DFT results

crystal & symmetry & method & remark & result \\
\hline
rock-salt SrTe & Fm$\bar{3}$m & DFT-r2SCAN & - & unit cell volume (8 atoms) 301.9 Å³ \\
Cu$_{2}$FeCd$_{3}$O$_{6}$ & C2/m & DFT-PBEsol & - & unit cell volume (24 atoms) 274.6 Å³; volume per atom 11.44 Å³ \\
ZrGa$_{2}$NiN$_{4}$ & P3m1 & DFT-r2SCAN & - & unit cell volume 885.6 Å³; number of formula units Z 10 \\
TaMnZn$_{2}$O$_{6}$ & P1 & r²SCAN+U & - & unit cell volume 107.4 Å³; number of atoms in the cell 10 \\
In$_{4}$AuPdSb$_{4}$ & C222 & DFT-PBEsol & - & unit cell volume 486.8 Å³; number of atoms in the cell 20 \\
ZrV2C2 & R-3m & optB88-vdW & - & unit cell volume (hexagonal axes, Z = 3) 178.0 Å³ \\
Hf3P2S3 & C2/m & r²SCAN+rVV10 & - & unit cell volume (32 atoms) 585.6 Å³ \\
zinc-blende InP & - & DFT-r2SCAN & - & unit cell volume (Z = 4) 205.9 Å³; volume per atom 25.74 Å³ \\
hexagonal LiO & P6$_{3}$/mmc & PET-OMat-S (machine-learned potential) & - & unit cell volume 66.08 Å³; number of atoms in the cell 8 \\
Al$_{5}$In & P2/m & DFT-PBE & - & unit cell volume (Z = 1) 110.2 Å³ \\
ZnTe & P6$_{3}$mc & DFT-PBE & - & unit cell volume (Z = 6) 354.7 Å³ \\
TiZr$_{2}$Se$_{3}$Te$_{3}$ & Cm & r²SCAN+rVV10 & - & unit cell volume 493.1 Å³; number of formula units Z 2 \\
AlNi$_{5}$ & P$\bar{6}$2m & DFT-PBEsol & - & unit cell volume (6 atoms) 64.35 Å³ \\
W$_{2}$Si & P$\bar{3}$m1 & HISS+SOC & - & unit cell volume (3 atoms) 43.75 Å³ \\
SnZrBa$_{2}$O$_{6}$ & Fm$\bar{3}$m & DFT-PBE & - & unit cell volume (Z = 4) 600.2 Å³; volume per atom 15.01 Å³ \\
SrMgAg2Zn2 & P-3m1 & HSE03 & - & unit cell volume 135.2 Å³; number of formula units Z 1 \\
Hf$_{2}$N$_{2}$Se & P6$_{3}$/mmc & DFT (LDA) & - & unit cell volume (10 atoms) 142.9 Å³ \\
SnMn$_{3}$ & P4mm & DFT-HSE06 & doubtful & unit cell volume 73.65 Å³; number of formula units Z 1 \\
AlPtW$_{5}$Ti & Pmm2 & EAM (force field) & - & unit cell volume 134.8 Å³; number of formula units Z 1; volume per atom 16.86 Å³ \\
ZrY$_{2}$Se$_{5}$ & Pnma & DFT-r2SCAN & - & unit cell volume (32 atoms) 751.0 Å³ \\
Al$_{3}$F$_{11}$ & C2/m & DFT-r2SCAN & - & unit cell volume (56 atoms) 607.6 Å³ \\
PbGe2Br6 & C2/m & rVV10 & - & unit cell volume 577.4 Å³; number of formula units Z 2; volume per atom 32.08 Å³ \\
MoCr$_{3}$Nb$_{2}$ & R$\bar{3}$m & HSE12s & - & unit cell volume (hexagonal axes, 18 atoms) 257.9 Å³; volume per atom 14.33 Å³ \\
ordered Hf$_{0.5}$Zr$_{0.5}$SiO$_{4}$ & Pmmm & PET-OMat-S (machine-learned potential) & - & unit cell volume 128.5 Å³; number of atoms in the cell 12 \\
GaIn$_{2}$N$_{3}$ & P$\bar{3}$m1 & DFT-r2SCAN & - & unit cell volume (6 atoms) 69.48 Å³; volume per atom 11.58 Å³ \\
TiZr$_{2}$Pb$_{3}$O$_{9}$ & Pm & TPSS & - & unit cell volume (15 atoms) 210.6 Å³ \\
Ir6SiGe & I-42m & DFT-PBEsol & - & unit cell volume (16 atoms) 221.7 Å³ \\
ZnRuTh$_{2}$ & Fm$\bar{3}$m & DFT-r2SCAN & - & unit cell volume (Z = 4) 371.7 Å³ \\
Al$_{2}$CdSiO$_{6}$ & P$\bar{3}$m1 & MACE-MPA-0+D3(BJ) (machine-learned potential) & - & unit cell volume 107.6 Å³; number of formula units Z 1; volume per atom 10.76 Å³ \\
Pb3GeSi6 & R3m & PET-OMat-S (machine-learned potential) & - & unit cell volume (hexagonal axes) 798.8 Å³; number of formula units Z 3; volume per atom 26.63 Å³ \\
orthorhombic CaTiFe₄P₄ & #38 & r²SCAN+rVV10 & - & unit cell volume 278.4 Å³; number of atoms in the cell 20 \\
Zr$_{4}$AsN$_{2}$S & P$\bar{6}$m2 & PET-OMat-S (machine-learned potential) & - & unit cell volume (8 atoms) 124.2 Å³; volume per atom 15.52 Å³ \\